Computed values

When rhombohedral NiAg2Cu4(11-20) surface (R3m, No. 160) (4.0 Å slab) is calculated with r2SCAN, the nearest-neighbor distance averaged over all atoms is 2.458 angstrom, the z_max − z_min of the slab's atomic positions is 3.006 angstrom and the shortest interatomic distance is 2.218 angstrom.
When rhombohedral CsBiCl6 (R-3m, No. 166) (keeping the CsSbCl6 lattice) is calculated with HSE06, the nearest-neighbor distance averaged over all atoms is 2.659 angstrom and the mean Bi-site bond distance (CN = 6) is 2.471 angstrom.
When monoclinic Mg2Au3Ag4(100) surface (C2/m, No. 12) (8.7 Å slab) is calculated with r2SCAN, the nearest-neighbor distance averaged over all atoms is 2.791 angstrom, the z_max − z_min of the slab's atomic positions is 7.227 angstrom and the shortest interatomic distance is 2.768 angstrom.
We ran HSE06 on the (010) surface of cotunnite HfO2 (Pnma) (6.6 Å film) and found that its nearest-neighbor distance averaged over all atoms is 2.084 angstrom, its z_max − z_min of the slab's atomic positions is 7.161 angstrom and its shortest interatomic distance is 2.084 angstrom.